When CaCdAs (C2/m) is calculated with OFR2, the m<sub>e</sub>* is 0.29 mₑ. We ran r²SCAN + spin-orbit coupling on conduction-band electrons in triclinic ZnMoO<sub>4</sub> (remark: The electrons are so heavy that they may hop rather than move in bands, which the calculation assumes) and found that its thermopower at 900 K for a doping level of 1e+18 cm⁻³ is -764 uV/K, its thermopower at 900 K for a doping level of 1e+19 cm⁻³ is -565 uV/K, its thermopower at 900 K for a doping level of 1e+20 cm⁻³ is -367 uV/K and its thermopower at 900 K for a doping level of 1e+21 cm⁻³ is -168 uV/K. When CaPdSi (Imm2) is calculated with r2SCAN meta-GGA, the Ca 3d contribution to N(E<sub>F</sub>) in states per eV per Ca atom is 0.26, the Pd 4d contribution to N(E<sub>F</sub>) in states per eV per Pd atom is 0.22 and the Si 3p contribution to N(E<sub>F</sub>) in states per eV per Si atom is 0.52. When the (01-12) facet of HoAu<sub>3</sub>Al<sub>7</sub> (R-3c, rhombohedral) (terminated by half a layer of Al, with Au, Al and Ho beneath) is calculated with r2SCAN meta-GGA, the work function Φ is 4.40 eV. We ran r²SCAN shifted to the HSE06 gap on CsV<sub>3</sub>O<sub>8</sub> (P2<sub>1</sub>/m, monoclinic) and found that its static index of refraction (electronic only) is 2.11, its electronic contribution to the dielectric constant is 4.45, its refractive index n (λ = 589 nm) is 2.20, its zero-frequency electronic birefringence Δn(0) is 0.146, its refractive-index anisotropy at 589 nm is 0.197 and its reciprocal dispersive power is 15. When BaAgPuO<sub>5</sub> (C2/c, monoclinic) is calculated with HSE06 hybrid DFT, the computed energy gap is 2.23 eV. We ran r²SCAN+rVV10 with HSE06 band edges on Fm-3m BaS(100) covered by Fm-3m Li<sub>2</sub>Te(110) and found that its valence band offset (film relative to the substrate) is 1.16 eV and its conduction band offset (film relative to the substrate) is 1.02 eV. We ran HSE06 hybrid DFT on Sr<sub>2</sub>SnGeO<sub>6</sub> (I4/m, tetragonal) and found that its computed energy gap is 2.98 eV. When C10H2Ag4O8 (P21/c) is calculated with r²SCAN+rVV10, the effective mass of holes in the [101] direction is 1.2 mₑ, the b-axis hole effective mass is 3.9 mₑ and the effective mass of holes at an angle of 12° to [10−1] is 5.8 mₑ. We ran r2SCAN meta-GGA on Mg<sub>2</sub>CoIr<sub>5</sub>B<sub>2</sub> (P4/mbm, tetragonal) and found that its magnitude of the Co quadrupole coupling constant is 13.0 MHz, its highest nuclear quadrupole resonance frequency of cobalt is 2.80 MHz, its V<sub>zz</sub>(B) is 0.39 ×10²¹ V/m², its magnitude of the B quadrupole coupling constant is 0.386 MHz and its highest nuclear quadrupole resonance frequency of boron is 0.193 MHz. We ran the study of a defect (r²SCAN, against HSE06's band edges) on the point defect Pt<sub>Si</sub> in 2H-SiC (P6<sub>3</sub>mc, hexagonal) and found that its formation energy of the defect with the Fermi level at mid-gap, under growth conditions that favour it is 5.75 eV. When the (0001) surface of In2TeSe (P-6m2) (ending in Te over In, from the bulk band edges) is calculated with r²SCAN+rVV10, the E<sub>vac</sub> − E<sub>VBM</sub> is 5.09 eV.